r²SCAN run on Rb2Cu2Mn2Te3S (space group C2, #5) (remark: not the ground state) finished: cell volume = 552.3 Å³, number of atoms in the cell = 20
GGA-PBE run on B2 MgAg (space group Pm-3m, #221) finished: cell volume V (2 atoms) = 37.02 Å³
TM run on Al3PTe2 (space group I4/mmm, #139) finished: unit cell volume (Z = 2) = 262.7 Å³, volume per atom = 21.89 Å³
TM run on MoAlC (space group P4/nmm) finished: conventional cell volume (Z = 2) = 74.77 Å³
rev-vdW-DF2 run on α-PbO2-type SnO2 (space group Pbcn) finished: volume of the unit cell (Z = 4) = 149.6 Å³, volume per atom = 12.47 Å³
rVV10 run on Ti4SnGeAs2Te4 (space group I-42m, #121) finished: conventional cell volume = 514.0 Å³, number of atoms in the cell = 24
PET-OMAD-S (machine-learned potential) run on Pb3Se2Te (space group P2/m, #10) finished: unit-cell volume = 361.8 Å³, number of atoms in the cell = 12
GGA-PBEsol run on TaV3Pd4 (space group Pmm2, #25) finished: unit cell volume (8 atoms) = 115.5 Å³, volume per atom = 14.43 Å³
SevenNet-l3i5 (machine-learned potential) run on PtAgCuGa (space group Pmmm, #47) finished: conventional cell volume (4 atoms) = 59.85 Å³
GGA-PBEsol run on HfCr2C2 (space group R-3m, #166) finished: conventional cell volume (hexagonal axes) = 160.4 Å³, number of formula units Z = 3
GGA-PBE run on defect chalcopyrite CdAl2Te4 finished: cell volume V (14 atoms) = 471.4 Å³
HSE run on Pd7Zn (space group Fm-3m, #225) finished: cell volume V = 471.9 Å³, number of atoms in the cell = 32
SevenNet-0 (machine-learned potential) run on Ga2AlN3 (space group P6_3mc, #186) finished: unit cell volume (Z = 2) = 136.2 Å³
HSEsol run on Cu16InGa15Te16S16 (space group P1) finished: unit cell volume (64 atoms) = 1427 Å³
GGA-PBEsol run on Li4Ge4As3P (space group R3m, #160) finished: volume of the conventional unit cell (hexagonal axes) = 692.9 Å³, number of atoms in the cell = 36
GGA-PBE run on HfZr2TiN4 (space group Pmm2, #25) finished: volume of the conventional unit cell = 91.68 Å³, number of formula units Z = 1, volume per atom = 11.46 Å³
r²SCAN run on CoNiBeGe (space group F-43m) finished: volume of the unit cell = 167.2 Å³, number of formula units Z = 4, volume per atom = 10.45 Å³
PET-OMat (a learned potential that was trained on PBE), at its own relaxed structure and not DFT's run on tetragonal barium carbide (space group I4/mmm, #139) finished: unit cell volume = 140.7 Å³, number of formula units Z = 2
GGA-PBEsol run on CaIr2Be3 (space group P6/mmm, #191) finished: unit-cell volume = 81.72 Å³, number of atoms in the cell = 6, volume per atom = 13.62 Å³
r²SCAN run on Ni2In-type MnCoSi (space group P6_3/mmc, #194) finished: cell volume V (Z = 2) = 69.60 Å³
GGA-PBEsol run on Pb2SnTiO6 (space group R3m) finished: unit cell volume (hexagonal axes) = 389.2 Å³, number of atoms in the cell = 30
r²SCAN run on NaAsS2 (space group P21/c) finished: conventional cell volume = 378.4 Å³, number of atoms in the cell = 16
OFR2 run on Pd5Pt (space group P4/mmm) finished: unit-cell volume (6 atoms) = 88.14 Å³
r²SCAN run on Mg2Zn3Se2O3 (space group P1, #1) finished: volume of the conventional unit cell (10 atoms) = 157.0 Å³
LDA run on trirutile-type MgBi2O6 finished: cell volume (18 atoms) = 232.1 Å³
r²SCAN run on LaPrNd2O4Se3 (space group Amm2, #38) finished: cell volume V (22 atoms) = 450.1 Å³, volume per atom = 20.46 Å³
GGA-PBEsol run on A-type lutetium oxide (space group P-3m1, #164) finished: unit cell volume = 62.50 Å³, number of atoms in the cell = 5
HSE06+D3(BJ) run on Sc2ZrN2 (space group R-3m, #166) finished: volume of the unit cell (hexagonal axes) = 206.3 Å³, number of atoms in the cell = 15
vdW-DF3-opt1 run on C13H6F4O4Te (space group P2_12_12_1, #19) finished: unit cell volume = 1222 Å³, number of atoms in the cell = 112
r²SCAN run on MnRhGe (space group Pnma, #62) finished: unit cell volume (12 atoms) = 178.6 Å³, volume per atom = 14.88 Å³
r2SCAN+D3(BJ) run on HfZrTiSe6 (space group P312) finished: unit-cell volume (9 atoms) = 217.7 Å³
LDA run on ordered Hf0.5Ti0.5C (space group P4/mmm, #123) finished: volume of the conventional unit cell = 43.80 Å³, number of atoms in the cell = 4, volume per atom = 10.95 Å³